a Ti₂TaW₂Mo₄(001) slab (C2/m) (t_film = 13.4 Å) was studied in r²SCAN, where its work function equals 4.58 eV.
Within r²SCAN, an α-niobium hemicarbide(011) slab (Pnma) is found to have a work function of 3.81 eV.